First-principles data

Task: estimate the r2SCAN + SOC result for Cu3TaTe3Se (space group R3m) (remark: The undoped crystal's own electrons and holes change the coefficient by 10 μV/K or more up to 10¹⁸ per cm³ at 900 K, and the second set's often at heavier doping and lower temperature too. Those values hang on the gap, and on giving electrons and holes the same relaxation time. r2SCAN usually makes a gap too narrow. HSE06 gives these bands a gap of 1.60 eV).
Answer: Seebeck coefficient Sa of the undoped material at 600 K 456 μV K⁻¹, Seebeck coefficient Sa of the undoped material at 900 K 285 μV K⁻¹, undoped thermopower at 600 K with ∇T along c 246 μV K⁻¹ and undoped thermopower at 900 K with ∇T along c 210 μV K⁻¹

Task: estimate the r2SCAN+rVV10 result for a (1 0 0) slab of PdTe (space group #84) (remark: perhaps lowered by a distortion).
Answer: specific surface energy 0.85 J/m^2

Task: estimate the PET-OMAD-S (machine-learned potential) result for Sb₄AlNAs₄ (space group #82) (uniaxial [110] strain of -1%) (remark: doubtful: the cells may differ in a second way, such as a distortion that only some of them made, so their differences needn't come from the stated change).
Answer: lowest optical phonon frequency at Γ (imaginary shown as negative) 51.97 cm^-1

Q: What does DFT (r2SCAN) give for SrNi2Ge (space group R-3m)?
A: The stiffness matrix element C11 is 195 GPa, the stiffness matrix element C12 is 76.3 GPa, the stiffness matrix element C13 is 25.3 GPa, the stiffness matrix element C33 is 121 GPa, the stiffness matrix element C44 is 15.9 GPa and the stiffness matrix element C14 is 0.6 GPa.

Task: estimate the r2SCAN+rVV10 result for La₂GeI₂(0001) [R3̄m] covered by NbSe₂(0001) [P6₃/mmc] (remark: this method failed a lab check: work of separation).
Answer: interfacial work of separation 0.246 J/m^2

Task: estimate the DFT (r2SCAN) result for a (0 0 1) slab of Mo₃NiB₃ (space group #63) (MoB-terminated, with MoB and MoB beneath).
Answer: work function Φ 4.26 eV

Task: estimate the r2SCAN+rVV10 with HSE06 band edges result for Sn on In's site in AgCd2InSe4 (space group I-42m) (in the growth that favours it most).
Answer: ΔEf(q = +1) with the Fermi energy at the VBM -0.48 eV and ΔEf(q = 0) with the Fermi energy at the VBM 0.70 eV

Task: estimate the DFT (r2SCAN) result for SrZrO₂S (space group #99).
Answer: bulk elastic modulus 95 GPa